r2SCAN, for its lowest face predicts that NaRbSi$_4$O$_9$ (No. 146) has a surface energy of 0.34 J/m².